First-principles data

Formula, Symmetry, Method, Remark, Result
Cr3Ge, Pm-3n, r²SCAN, -, cell volume V (8 atoms) 93.99 Å³; volume per atom 11.75 Å³
Mn2SnAl, P4/mmm, r²SCAN, doubtful: it relaxed to a cell whose proportions differ from the given one's by over 8%, cell volume V (4 atoms) 64.70 Å³
LaIn2Pb, P4/mmm, r²SCAN, -, cell volume V (Z = 1) 112.5 Å³; volume per atom 28.13 Å³
MgGa₂As₂, R3̄m, DFT-LDA, -, "cell volume V (hexagonal axes, 15 atoms) 307.8 Å³"
InSiI₅, P1, r2SCAN+rVV10, -, cell volume V (14 atoms) 593.9 Å³; volume per atom 42.42 Å³
KIrTe2, R-3m, r2SCAN+rVV10, -, "cell volume V (hexagonal axes, 12 atoms) 332.3 Å³"
Zn₃STe₂, P3̄m1, WC, -, cell volume V (6 atoms) 124.4 Å³; volume per atom 20.74 Å³
BaMg2As2, I4/mmm, r²SCAN, -, cell volume V 258.1 Å³; number of atoms in the cell 10
B6O, R-3m, r²SCAN, -, "cell volume V (hexagonal axes, 42 atoms) 307.0 Å³"
AgTaO₃, R3c, MACE-MPA-0 (machine-learned potential), -, "cell volume V (hexagonal axes, 30 atoms) 375.2 Å³"
SrCaW2O6, P4/mmm, PET-OMAD-S (machine-learned potential), -, cell volume V 123.6 Å³; number of formula units Z 1
Nb₂O₅, Pmmn, GGA-PBE, -, cell volume V (Z = 2) 200.6 Å³
RhCu₂Al₃, Fmm2, GGA-PBEsol, -, cell volume V (24 atoms) 331.8 Å³; volume per atom 13.82 Å³
Pb₂OF₂, Cmmm, GGA-PBEsol, -, cell volume V (10 atoms) 175.0 Å³
HfZrV₂Ge₂, I4mm, HSE, -, cell volume V 198.4 Å³; number of formula units Z 2
TiSn₃SSe₇, P3m1, PET-MAD-S 1.6+D3(BJ) (machine-learned potential), -, cell volume V (12 atoms) 296.5 Å³
LiCd₂InTe₄, I4̄2m, GGA-PBEsol, -, cell volume V (Z = 2) 533.3 Å³
CsRbO₈BrCl, R3m, DFT-LDA, -, cell volume V (hexagonal axes) 609.3 Å³; number of atoms in the cell 36
Co₇Ge, Im3̄m, r²SCAN, -, cell volume V (Z = 2) 180.5 Å³
Li2MgHg, P4/mmm, GGA-PBE, -, cell volume V 75.91 Å³; number of atoms in the cell 4
InGa3As4, P3m1, PET-MAD-S 1.6 (machine-learned potential), -, cell volume V 193.9 Å³; number of atoms in the cell 8; volume per atom 24.24 Å³
Ti₃TaIn₂C₂, P3m1, GGA-PBEsol, -, cell volume V (8 atoms) 118.1 Å³
CsRb₃Se₆, Cm, MACE-MPA-0 (machine-learned potential), doubtful: it relaxed to a cell whose proportions differ from the given one's by over 8%, cell volume V 748.6 Å³; number of formula units Z 2
TaPdTe₅, Cmcm, r2SCAN+rVV10, -, cell volume V 786.8 Å³; number of formula units Z 4